First-principles data

| Compound | Symmetry | Theory | Remark | Result |
|---|---|---|---|---|
| ZrCuGeAs | P4/nmm | r²SCAN + spin-orbit coupling | The undoped crystal's own electrons and holes change the coefficient by 10 μV/K or more up to 10²¹ per cm³ at 300 K, up to 10²¹ at 600 K and up to 10²¹ at 900 K, and the second set's often at heavier doping and lower temperature too. Those values, of which some even have their sign reversed, hang on the overlap, and on giving electrons and holes the same relaxation time. r2SCAN can close a real gap | undoped Seebeck coefficient (600 K) -16 μV/K; undoped Seebeck coefficient (900 K) -17 μV/K |
| Ca3In2As4 | Pnnm | HSE06 + spin-orbit coupling | - | undoped Seebeck coefficient (a, 600 K) -37 μV/K; undoped Seebeck coefficient (a, 900 K) 64 μV/K; undoped Seebeck coefficient (b, 600 K) -346 μV/K; undoped Seebeck coefficient (c, 600 K) -586 μV/K; undoped Seebeck coefficient (c, 900 K) -459 μV/K |
| orthorhombic tungsten diphosphide | - | r²SCAN + spin-orbit coupling | The undoped crystal's own electrons and holes change the coefficient by 10 μV/K or more up to 10²¹ per cm³ at 300 K, up to 10²¹ at 600 K and up to 10²¹ at 900 K, and the second set's often at heavier doping and lower temperature too. Those values hang on the overlap, and on giving electrons and holes the same relaxation time. r2SCAN can close a real gap. HSE06 gives these bands no gap | undoped Seebeck coefficient (c, 300 K) 7 μV/K; undoped Seebeck coefficient (c, 600 K) 12 μV/K; undoped Seebeck coefficient (c, 900 K) 13 μV/K |
| CdSiAsP | Cc | HSE06 + spin-orbit coupling | - | undoped Seebeck coefficient (900 K) -247 μV/K |
| BaLaCuTeS2 | Cmcm | HSE06 + spin-orbit coupling | - | undoped Seebeck coefficient (a, 900 K) 110 μV/K; undoped Seebeck coefficient (b, 900 K) -958 μV/K; undoped Seebeck coefficient (c, 900 K) -276 μV/K |
| Ba3BN3 | P4/mmm | HSE06 + spin-orbit coupling | - | undoped Seebeck coefficient (900 K) -264 μV/K |
| Mg2HgTe3 | Cc | r²SCAN + spin-orbit coupling | - | undoped Seebeck coefficient (best conducting, 900 K) -513 μV/K; undoped Seebeck coefficient (second, 900 K) -406 μV/K; undoped Seebeck coefficient (third, 900 K) -478 μV/K |
| Ba3ZnON2 | P4/mmm | r²SCAN + spin-orbit coupling | The undoped crystal's own electrons and holes change the coefficient by 10 μV/K or more up to 10¹⁸ per cm³ at 600 K and up to 10¹⁹ at 900 K, and the second set's often at heavier doping and lower temperature too. Those values, of which some even have their sign reversed, hang on the gap, and on giving electrons and holes the same relaxation time. r2SCAN usually makes a gap too narrow. HSE06 gives these bands a gap of 1.21 eV | undoped Seebeck coefficient (a, 300 K) 162 μV/K; undoped Seebeck coefficient (a, 600 K) 97 μV/K; undoped Seebeck coefficient (a, 900 K) 61 μV/K; undoped Seebeck coefficient (c, 300 K) -755 μV/K; undoped Seebeck coefficient (c, 600 K) -507 μV/K; undoped Seebeck coefficient (c, 900 K) -400 μV/K |
| Cu2SnSe2S | Cmc21 | r²SCAN + spin-orbit coupling | The undoped crystal's own electrons and holes change the coefficient by 10 μV/K or more up to 10¹⁹ per cm³ at 300 K, up to 10²⁰ at 600 K and up to 10²⁰ at 900 K, and the second set's often at heavier doping and lower temperature too. Those values, of which some even have their sign reversed, hang on the gap, and on giving electrons and holes the same relaxation time. r2SCAN usually makes a gap too narrow. HSE06 gives these bands a gap of 0.43 eV | undoped Seebeck coefficient (c, 300 K) -88 μV/K; undoped Seebeck coefficient (c, 600 K) -74 μV/K; undoped Seebeck coefficient (c, 900 K) -52 μV/K |
| Tl2SnAs2S6 | P-3 | r²SCAN + spin-orbit coupling | The undoped crystal's own electrons and holes change the coefficient by 10 μV/K or more up to 10¹⁸ per cm³ at 900 K, and the second set's often at heavier doping and lower temperature too. Those values hang on the gap, and on giving electrons and holes the same relaxation time. r2SCAN usually makes a gap too narrow. HSE06 gives these bands a gap of 1.64 eV | undoped Seebeck coefficient (900 K) -355 μV/K |
| Cu2CdSnTe3Se | Cm | HSE06 + spin-orbit coupling | - | undoped Seebeck coefficient (best conducting, 300 K) -240 μV/K; undoped Seebeck coefficient (best conducting, 600 K) -197 μV/K; undoped Seebeck coefficient (best conducting, 900 K) -147 μV/K; undoped Seebeck coefficient (second, 300 K) -346 μV/K; undoped Seebeck coefficient (second, 600 K) -174 μV/K; undoped Seebeck coefficient (second, 900 K) -109 μV/K |
| PbSe | P63mc | r²SCAN + spin-orbit coupling | The undoped crystal's own electrons and holes change the coefficient by 10 μV/K or more up to 10¹⁸ per cm³ at 300 K, up to 10¹⁹ at 600 K and up to 10²⁰ at 900 K, and the second set's often at heavier doping and lower temperature too. Those values, of which some even have their sign reversed, hang on the gap, and on giving electrons and holes the same relaxation time. r2SCAN usually makes a gap too narrow. HSE06 gives these bands a gap of 0.11 eV | undoped Seebeck coefficient (a, 300 K) 30 μV/K; undoped Seebeck coefficient (a, 600 K) -34 μV/K; undoped Seebeck coefficient (a, 900 K) -51 μV/K; undoped Seebeck coefficient (c, 300 K) 1 μV/K; undoped Seebeck coefficient (c, 600 K) -26 μV/K; undoped Seebeck coefficient (c, 900 K) -25 μV/K |
| Ti2TlC | P63/mmc | HSE06 + spin-orbit coupling | - | undoped Seebeck coefficient (a, 600 K) 19 μV/K; undoped Seebeck coefficient (a, 900 K) 26 μV/K; undoped Seebeck coefficient (c, 300 K) 0 μV/K; undoped Seebeck coefficient (c, 600 K) -1 μV/K; undoped Seebeck coefficient (c, 900 K) -7 μV/K |
| Ba2GeP2 | P21/c | HSE06 + spin-orbit coupling | - | undoped Seebeck coefficient (best conducting, 600 K) -483 μV/K; undoped Seebeck coefficient (best conducting, 900 K) -333 μV/K; undoped Seebeck coefficient (second, 600 K) -772 μV/K; undoped Seebeck coefficient (second, 900 K) -570 μV/K; undoped Seebeck coefficient (third, 600 K) 477 μV/K; undoped Seebeck coefficient (third, 900 K) 330 μV/K |
| PtGeS | Pca21 | r²SCAN + spin-orbit coupling | The undoped crystal's own electrons and holes change the coefficient by 10 μV/K or more up to 10¹⁸ per cm³ at 900 K, and the second set's often at heavier doping and lower temperature too. Those values hang on the gap, and on giving electrons and holes the same relaxation time. r2SCAN usually makes a gap too narrow. HSE06 gives these bands a gap of 1.39 eV | undoped Seebeck coefficient (600 K) -273 μV/K; undoped Seebeck coefficient (900 K) -174 μV/K |
| SnTe | Pnma | r²SCAN + spin-orbit coupling | The undoped crystal's own electrons and holes change the coefficient by 10 μV/K or more up to 10¹⁸ per cm³ at 300 K, up to 10¹⁹ at 600 K and up to 10²⁰ at 900 K, and the second set's often at heavier doping and lower temperature too. Those values, of which some even have their sign reversed, hang on the gap, and on giving electrons and holes the same relaxation time. r2SCAN usually makes a gap too narrow. HSE06 gives these bands a gap of 0.37 eV | undoped Seebeck coefficient (600 K) -82 μV/K; undoped Seebeck coefficient (900 K) -84 μV/K |
| BaLaAuTe2Se | Cmcm | r²SCAN + spin-orbit coupling | The undoped crystal's own electrons and holes change the coefficient by 10 μV/K or more up to 10¹⁸ per cm³ at 900 K, and the second set's often at heavier doping and lower temperature too. Those values hang on the gap, and on giving electrons and holes the same relaxation time. r2SCAN usually makes a gap too narrow. HSE06 gives these bands a gap of 1.31 eV | undoped Seebeck coefficient (900 K) -58 μV/K |
| BaAs2 | Pc | HSE06 + spin-orbit coupling | - | undoped Seebeck coefficient (best conducting, 600 K) -276 μV/K; undoped Seebeck coefficient (best conducting, 900 K) -200 μV/K; undoped Seebeck coefficient (second, 600 K) -248 μV/K; undoped Seebeck coefficient (second, 900 K) -224 μV/K; undoped Seebeck coefficient (third, 600 K) -364 μV/K; undoped Seebeck coefficient (third, 900 K) -156 μV/K |
| Ca2Bi | I4/mmm | HSE06 + spin-orbit coupling | - | undoped Seebeck coefficient (a, 300 K) -292 μV/K; undoped Seebeck coefficient (a, 600 K) -250 μV/K; undoped Seebeck coefficient (a, 900 K) -216 μV/K; undoped Seebeck coefficient (c, 300 K) 309 μV/K; undoped Seebeck coefficient (c, 600 K) 185 μV/K; undoped Seebeck coefficient (c, 900 K) 80 μV/K |
| ScGeSe3 | Cmc21 | HSE06 + spin-orbit coupling | - | undoped Seebeck coefficient (c, 300 K) 2 μV/K; undoped Seebeck coefficient (c, 600 K) 2 μV/K; undoped Seebeck coefficient (c, 900 K) 1 μV/K |
| Hf2TeS6 | C2/m | r²SCAN + spin-orbit coupling | The undoped crystal's own electrons and holes change the coefficient by 10 μV/K or more up to 10¹⁸ per cm³ at 900 K, and the second set's often at heavier doping and lower temperature too. Those values hang on the gap, and on giving electrons and holes the same relaxation time. r2SCAN usually makes a gap too narrow. HSE06 gives these bands a gap of 1.75 eV | undoped Seebeck coefficient (900 K) -279 μV/K |
| Cu2CdSnTe3S | Cm | r²SCAN + spin-orbit coupling | The undoped crystal's own electrons and holes change the coefficient by 10 μV/K or more up to 10¹⁸ per cm³ at 300 K, up to 10¹⁹ at 600 K and up to 10²⁰ at 900 K, and the second set's often at heavier doping and lower temperature too. Those values, of which some even have their sign reversed, hang on the gap, and on giving electrons and holes the same relaxation time. r2SCAN usually makes a gap too narrow. HSE06 gives these bands a gap of 0.62 eV | undoped Seebeck coefficient (third, 300 K) -212 μV/K; undoped Seebeck coefficient (third, 600 K) -143 μV/K; undoped Seebeck coefficient (third, 900 K) -109 μV/K |
| NaCd4P3 | R-3m | HSE06 + spin-orbit coupling | - | undoped Seebeck coefficient (600 K) -403 μV/K; undoped Seebeck coefficient (900 K) -274 μV/K |
| Dy2NiAs2 | P63/mmc | r²SCAN + spin-orbit coupling | The undoped crystal's own electrons and holes change the coefficient by 10 μV/K or more up to 10²¹ per cm³ at 300 K, up to 10²¹ at 600 K and up to 10²¹ at 900 K, and the second set's often at heavier doping and lower temperature too. Those values, of which some even have their sign reversed, hang on the overlap, and on giving electrons and holes the same relaxation time. r2SCAN can close a real gap. In the DFT code and without spin-orbit coupling, HSE06 gives these bands no gap | undoped Seebeck coefficient (300 K) -8 μV/K; undoped Seebeck coefficient (600 K) -17 μV/K; undoped Seebeck coefficient (900 K) -24 μV/K |
| tetragonal thallium indium selenide | I4/mcm | HSE06 + spin-orbit coupling | - | undoped Seebeck coefficient (a, 600 K) 192 μV/K; undoped Seebeck coefficient (a, 900 K) 135 μV/K; undoped Seebeck coefficient (c, 600 K) -598 μV/K; undoped Seebeck coefficient (c, 900 K) -452 μV/K |
| Y2ScIn3Se6 | C2/m | r²SCAN + spin-orbit coupling | The undoped crystal's own electrons and holes change the coefficient by 10 μV/K or more up to 10¹⁸ per cm³ at 900 K, and the second set's often at heavier doping and lower temperature too. Those values hang on the gap, and on giving electrons and holes the same relaxation time. r2SCAN usually makes a gap too narrow. HSE06 gives these bands a gap of 0.95 eV | undoped Seebeck coefficient (best conducting, 600 K) 567 μV/K; undoped Seebeck coefficient (best conducting, 900 K) 387 μV/K; undoped Seebeck coefficient (second, 600 K) 81 μV/K; undoped Seebeck coefficient (second, 900 K) 76 μV/K; undoped Seebeck coefficient (third, 600 K) 118 μV/K; undoped Seebeck coefficient (third, 900 K) 93 μV/K |
| AgCuAl2Te4 | I-42m | HSE06 + spin-orbit coupling | - | undoped Seebeck coefficient (a, 900 K) -406 μV/K; undoped Seebeck coefficient (c, 900 K) -299 μV/K |
| BaBi2O5 | Cmcm | r²SCAN + spin-orbit coupling | The undoped crystal's own electrons and holes change the coefficient by 10 μV/K or more up to 10²⁰ per cm³ at 300 K, up to 10²¹ at 600 K and up to 10²¹ at 900 K, and the second set's often at heavier doping and lower temperature too. Those values, of which some even have their sign reversed, hang on the overlap, and on giving electrons and holes the same relaxation time. r2SCAN can close a real gap. HSE06 gives these bands no gap | undoped Seebeck coefficient (300 K) -10 μV/K; undoped Seebeck coefficient (600 K) -13 μV/K; undoped Seebeck coefficient (900 K) -7 μV/K |